Computed values

[SevenNet-l3i5 (machine-learned potential)] rhombohedral ordered ZnS0.5Se0.5 (R3m): cell volume V (hexagonal axes) = 263.0 Å³, number of atoms in the cell = 12
[r2SCAN+rVV10] Sr3InBi3 (Pnma): cell volume V = 1013 Å³, number of atoms in the cell = 28, volume per atom = 36.17 Å³
[r2SCAN] monoclinic SrAsH (P2_1/m): cell volume V = 134.3 Å³, number of atoms in the cell = 6
[MS1] tetragonal BeMgGe2P4 (I-4): cell volume V = 315.7 Å³, number of formula units Z = 2, volume per atom = 19.73 Å³
[PBEsol] tetragonal Al2NiCo (P4/mmm): cell volume V (Z = 1) = 46.11 Å³
[OFR2] Heusler FeCo2Ge: cell volume V = 182.6 Å³, number of atoms in the cell = 16, volume per atom = 11.41 Å³
[SevenNet-l3i5+D3(BJ) (machine-learned potential)] trigonal Cu2TeF6 (P-31m): cell volume V = 124.4 Å³, number of formula units Z = 1
[r2SCAN] monoclinic HfAgRbTe2S (P2_1/m): cell volume V = 352.7 Å³, number of atoms in the cell = 12
[PET-OMat-S (machine-learned potential)] rhombohedral K3Rb3Te2SSe3 (R3): cell volume V (hexagonal axes) = 1460 Å³, number of atoms in the cell = 36
[r2SCAN] Ba2Al (C2/m): cell volume V (12 atoms) = 579.7 Å³
[PBEsol] cubic Cd4Se3O (P-43m): cell volume V (Z = 1) = 197.9 Å³
[HSEsol+SOC] monoclinic Sn4Cu2La3 (C2/m): cell volume V = 462.8 Å³, number of formula units Z = 2